compound	symmetry	theory	result
LaNi2Ge	R-3m	rev-vdW-DF2	cell volume (hexagonal axes) 215.9 Å³; number of atoms in the cell 12
Bi6 S2 Te7	C2/m	PET-MAD-S 1.6+D3(BJ) (machine-learned potential)	cell volume 991.3 Å³; number of formula units Z 2; volume per atom 33.04 Å³
Pd1 Ta1	R3̄m	r²SCAN	cell volume (hexagonal axes, Z = 3) 97.94 Å³
CaCe(AsO4)2	I-4m2	r²SCAN	cell volume (Z = 2) 324.5 Å³